We ran PBEsol on Zr$_3$TaAl$_2$C$_2$ [P$\bar{3}$m1, No. 164] and found that its formation enthalpy is -0.7 eV per atom.